Calculated properties

According to r²SCAN, MgCoNiSn [F-43m] has a K0 of 119 GPa.
At the r²SCAN level, Ca2AuGa5 [Cmcm] shows a formation energy of -0.5 eV atom⁻¹.
According to HSE06, the Cl interstitial at the interface between GaAs and the Ge(001) substrate (1.55 x 10^14 cm^-2) (remark: another sort of site lies lower) has an interstitial energy in the germanium interior with respect to the main interface site of 0.18 eV and a relative energy of the interface interstitial (main interface site as zero) of 0.00 eV.
According to r²SCAN+rVV10, amorphous Ta76Y13Hf11 oxide (remark: a learned potential made the glass) has a mass per unit volume of 7.561 g/cm3, an elastic modulus of 91.634 GPa, an avg. CN of cations of 5.896, an average bond distance of 2.036 Å and an energy of formation ΔEf of -3.195 eV atom⁻¹.
According to r²SCAN, KMg(NH)(NH2) [No. 62] has a static relative permittivity of 9.
At the r²SCAN with HSE06 band edges level, a vacancy on the S sublattice (V_S) in Ag2SnGeS4 [No. 31] (4b (0.2 0.19 0.59), allowed μi giving the lowest defect E_form) (remark: further charges may be stable) shows an energy of formation for net charge +2 with the electron chemical potential at the VBM of 0.33 eV, an energy of formation for net charge +1 with the electron chemical potential at the VBM of 0.98 eV and an energy of formation for net charge 0 with the electron chemical potential at the VBM of 0.97 eV.
According to r²SCAN, Hf4AlC2Sb [P-6m2] has an electric field gradient (EFG) Vzz at aluminum nuclei of -5.26 ×10²¹ V/m², an aluminum electric field gradient (EFG) asymmetry parameter of 0.00, an Al quadrupolar coupling constant CQ (absolute value) of 18.6 MHz, a highest Al NQR frequency of 5.59 MHz, an electric field gradient (EFG) Vzz at carbon nuclei of 0.18 ×10²¹ V/m² and a carbon electric field gradient (EFG) asymmetry parameter of 0.00.
At the r²SCAN level, MoNi14Pt intermetallic [No. 38] shows a net spin moment of 0.5 μB per atom.
At the r²SCAN+rVV10 level, AgBiP2Se6 [No. 148] shows a valence-band separation Ev1 − Ev2 of 0.07 eV.
At the r²SCAN level, strontium bismuth hafnium oxide (SrBi2HfO6) [No. 146] shows a valence-band separation Ev1 − Ev2 of 0.25 eV.
At the r²SCAN with HSE06 band edges level, Cr on Al's site in wurtzite AlN [P63mc] (in the growth that favours it most) shows an energy of formation for net charge +3 with the electron chemical potential at the VBM of -1.89 eV, an energy of formation for net charge +2 with the electron chemical potential at the VBM of -1.72 eV, an energy of formation for net charge +1 with the electron chemical potential at the VBM of -1.08 eV, an energy of formation for net charge 0 with the electron chemical potential at the VBM of 1.82 eV, an energy of formation for net charge -1 with the electron chemical potential at the VBM of 5.76 eV and an energy of formation for net charge -2 with the electron chemical potential at the VBM of 10.89 eV.
At the r²SCAN level, Ba2MgIn3Sn4 intermetallic [No. 115] shows an unscreened Drude plasma energy of 4.48 eV, a minimum Drude plasma frequency over polarization directions of 1.03 eV, a first (lowest) plasmon energy of 10.88 eV, an opaque-surface solar absorptance α_sol of 41 %, a visible transmittance T_vis at a film thickness of 10 nm of 17 % and a hyperbolic bandwidth of 0.43 eV.